First-principles data

delafossite copper indium oxide [R-3m, No. 166] by GGA-PBE -> volume of the conventional unit cell (hexagonal axes, Z = 3) 171.3 Å³
ScLuSb [I4/mmm, No. 139] by GGA-PBEsol -> unit cell volume (12 atoms) 285.0 Å³, volume per atom 23.75 Å³
ReVP2 [P-3m1, No. 164] by PET-OMat-S (machine-learned potential) -> unit-cell volume 54.88 Å³, number of formula units Z 1
Ga [Cmcm] by GGA-PBEsol -> unit cell volume 71.86 Å³, number of atoms in the cell 4
VWGeSi3 [Cm, No. 8] by GGA-PBEsol -> unit cell volume (12 atoms) 161.3 Å³
PdPtTe4 [P2_1/c, No. 14] by PET-OMAD-S (machine-learned potential) -> unit cell volume (12 atoms) 286.0 Å³
MnFeAl2 [P4/mmm] by r2SCAN meta-GGA -> cell volume V (Z = 1) 53.44 Å³
PdMg2Ca [Cmcm, No. 63] by r2SCAN meta-GGA -> volume of the unit cell 369.1 Å³, number of atoms in the cell 16